First-principles data

r²SCAN run on CsNaSnO3 in Cmcm finished: energy above hull = 48 meV/atom, cohesive energy = 4.05 eV/atom, density = 5.19 g/cm³, formation energy with spin-orbit coupling = -1.787 eV/atom
r²SCAN run on ZnAg2SiS4 in Pmn21 (remark: signs depend on the cell's orientation) finished: piezoelectric strain coefficient (d15) = -7.3 pC/N, piezoelectric strain coefficient (d24) = -14.6 pC/N, piezoelectric strain coefficient (d31) = -0.5 pC/N, piezoelectric strain coefficient (d32) = -4.9 pC/N, piezoelectric strain coefficient (d33) = 5.2 pC/N
r²SCAN run on InMgRbBr6 in P312, lattice fixed to that of RbCdInBr6 finished: mean distance to the nearest neighbour = 2.795 Å, mean distance from the Mg site to its 6 nearest neighbours = 2.706 Å
r²SCAN run on MnNi2In3 in P4/mmm, at 3 GPa finished: volume = 15.7 Å³/atom
r2SCAN with HSE06 band edges run on Al2GaN3 in Cc, O_N, 4a site (0.37, 0.41, 0.12), most favorable growth conditions for the defect (remark: further charges may be stable) finished: formation energy with Fermi level in mid gap = 0.26 eV
r²SCAN run on CaF2 in Fm-3m, (110) surface, ending in half a plane of CaF2 over CaF2 finished: filled surface states above valence top = 0.18 eV, tensile surface stress averaged over directions = 0.9 N/m
r2SCAN+U run on ordered SrW0.5Mo0.5O3 in P21/c finished: distance to the next valence band of its spin = 0.61 eV
PET-OMat-S (machine-learned potential) run on Sn2AgSb3 in Cc (remark: without LO-TO splitting) finished: highest zone-center phonon frequency = 169 cm-1